Computed values

Formula & Space group & Case & Method & Remark & Result \\
\hline
orthorhombic Mn₂ZnN & Cmcm, No. 63 & double counting: fixed, bands: pbesol, kelvin: 600 & PBEsol+DMFT at 600 K with no U on the anions and a fixed double counting, paramagnetic & - & band gap of the paramagnetic state from DMFT 0.0 eV; largest persistent on-site moment along one axis in the paramagnetic DMFT solution 2.63 Bohr magnetons; maximum DMFT instantaneous local moment √⟨m_z²⟩ 3.06 Bohr magnetons \\
orthorhombic GaTaO₄ & Cmmm, No. 65 & free carriers (electrons) & r2SCAN + SOC & - & max. power factor/τ (T = 300 K) 3.9 ×10¹⁰ W/(m K² s); max. power factor/τ (T = 600 K) 14 ×10¹⁰ W/(m K² s); max. power factor/τ (T = 900 K) 29 ×10¹⁰ W/(m K² s) \\
triclinic Ba₂Cu₂NiF₁₂ & P1̄, No. 2 & - & r2SCAN+U and HSE06 & - & εs 9 \\
cubic Rh₇In & Fm3̄m, No. 225 & - & r2SCAN & - & B0 248 GPa \\
rhombohedral Rb₂K₂CdP₂ & R3̄m, No. 166 & - & PBEsol & - & B0 16 GPa \\
tetragonal BaMg₂RuGa & P4/mmm, No. 123 & - & r2SCAN & - & perceptual lightness L* 65; CIELAB a* -4; color parameter b* -3; metric chroma C*ab 5 \\
R3̄m RbPrSe₂(101̄1)/F4̄3m InP(110), coincidence cell 3 & - & - & r2SCAN+rVV10 & - & work of separation (WoS) 0.442 J/m2; shortest interatomic distance across the interface 2.63 Å; interface dipole -1.50 eV \\
monoclinic YbBO₂(OH) & P2₁/c, No. 14 & - & r2SCAN & - & avg. Bader vol. (Yb) 15.2 Å³; avg. Bader vol. (H) 1.3 Å³; avg. Bader vol. (B) 1.6 Å³; avg. Bader vol. (O) 15.4 Å³ \\
trigonal Cd₃Te₂S & P3m1, No. 156 & - & r2SCAN+rVV10 shifted to the HSE06 gap & - & calculated blueshift of the absorption onset from the bandgap 0.07 eV; absorption threshold for vertical transitions at α = 10 μm⁻¹ 2.91 eV; direct optical absorption coefficient α at λ = 589 nm 3.8 per μm; maximum theoretical PV efficiency for a 0.5-micrometer-thick absorber (direct absorption only) 27.1 % \\
monoclinic FeSbO₂F₂ & C2/c, No. 15 & - & r2SCAN+U & without LO-TO splitting & maximum zone-center phonon frequency (no LO-TO splitting) 707 cm^-1 \\
monoclinic GeC & P2₁/m, No. 11 & pressure: 2.5 GPa & r2SCAN & - & density of states within about 0.2 eV of the Fermi energy 0.123 states/eV per atom \\
monoclinic PdTi₂Se₄ & C2/m, No. 12 & - & r2SCAN+rVV10, with independent particles & - & film extinction coefficient at 365 nm 2.15; film refractive index at 365 nm 2.45 \\
tetragonal SeO₂ & I4₁/amd, No. 141 & - & r2SCAN+D3(BJ) & - & ΔE relative to P1 483.2 meV/atom \\
Zr2FeZn & P4/mmm & - & PBEsol & - & softest optical mode frequency at q = 0 (negative if unstable) 105.9 cm^-1 \\
tetragonal Ti₂RhPt & P4/mmm, No. 123 & - & r2SCAN & - & Ti 3d PDOS at EF (states/eV/Ti atom) 1.02; Rh 4d PDOS at EF (states/eV/Rh atom) 0.27; Pt 5d PDOS at EF (states/eV/Pt atom) 0.18 \\
C9H7BrCuN3O2 & P-1 & (111) surface, ending in CNH2Br over CuC4N2H, from the bulk band edges & r2SCAN+rVV10 & - & surface ionization potential 4.6 eV \\
I4̄2d ZnSiAs₂(100)/F4̄3m ZnSe(100), coincidence cell 2 & - & - & r2SCAN+rVV10 & - & interfacial separation energy per unit area 2.32 J/m2; shortest interatomic distance across the interface 2.38 Å \\
cubic CrRh₃ & Pm3̄m, No. 221 & (311)-oriented surface, slab thickness = 6.8 Å & PBEsol & - & avg. NN distance rNN 2.502 Å; slab thickness d between the centres of the outermost atoms 5.393 Å; shortest interatomic distance 2.395 Å \\
tetragonal SrLa₃Mg₄ & I4₁/amd, No. 141 & - & r2SCAN & - & density of states within about 0.4 eV of the Fermi energy 1.007 states/eV per atom; ΔE relative to the P4/mmm configuration -0.650 meV/atom \\
monoclinic CSi₅ & P2/m, No. 10 & - & r2SCAN & without LO-TO splitting & maximum zone-center phonon frequency (no LO-TO splitting) 791 cm^-1 \\
orthorhombic Ba₃SiS & Cmcm, No. 63 & - & r2SCAN+rVV10 & - & heat of formation -1.1 eV per atom \\
tetragonal Ba₁₆Hf₃ZrTi₁₂O₄₈ & I4mm, No. 107 & - & HSEsol & - & calculated bandgap 3.6 eV \\
rhombohedral Cd₃ZnSe₄ & R3m, No. 160 & pressure: 4 GPa & HSEsol & - & softest optical mode frequency at q = 0 (negative if unstable) 23.42 cm^-1 \\
CsCuS & Cmcm & at 300 K & r2SCAN+rVV10 & - & a-axis phonon thermal conductivity κph 0.75 W m⁻¹ K⁻¹; b-axis lattice thermal conductivity 0.78 W m⁻¹ K⁻¹; c-axis phonon thermal conductivity kph 1.7 W m⁻¹ K⁻¹ \\
monoclinic C₈H₁₃N₃O₅ & P2₁, No. 4 & - & r2SCAN+rVV10 & - & electron mass 11° off the [101] direction 7.3 m0; b-axis electron effective mass 17 m0; electron mass 13° off the [101̄] direction 17 m0 \\
tetragonal ZnTaN₂ & I4₁/amd, No. 141 & - & r2SCAN & - & density ρ 11.04 g/cm^3; avg. NN distance rNN 2.143 Å; lattice parameter a 4.287 Å; c 8.985 Å; average distance from the Zn site to its 6 nearest neighbors 2.178 Å \\
La2Pd3Ga2 & Cmcm & - & r2SCAN & - & B0 93 GPa \\
monoclinic Li₄TiIrO₆ & C2, No. 5 & - & r2SCAN & - & effective density of states in the valence band at 300 K 1.3e+20 cm⁻³; energy separation to the next valence band of the same spin 0.26 eV; magnitude of the VBM offset between spin channels 0.18 eV \\
ZnO & - & V_Zn-Sn_Zn & HSE06 & shallow levels aren't counted & upper limit of the stable charge-state range 2 e; lowest stable charge state q_min 0 e \\
orthorhombic AgCd₂GaS₄ & Pmn2₁, No. 31 & holes in the valence band & HSE06 + SOC & - & Seebeck coefficient (1e+18 cm⁻³ doping, 300 K) 526 uV/K; Seebeck coefficient (1e+19 cm⁻³ doping, 300 K) 331 uV/K; Seebeck coefficient (1e+20 cm⁻³ doping, 300 K) 163 uV/K; Seebeck coefficient (1e+21 cm⁻³ doping, 300 K) 69 uV/K \\
BaIn2O4 & P21/m & - & r2SCAN & - & average partial charge on barium by Bader partitioning 1.57 e; average partial charge on indium by Bader partitioning 1.90 e; average partial charge on oxygen by Bader partitioning -1.34 e \\
monoclinic CuAu₂F₈ & P2₁/c, No. 14 & - & r2SCAN & - & distance between the nearest gold and fluorine atoms 1.90 Å; distance between the nearest copper and fluorine atoms 1.92 Å \\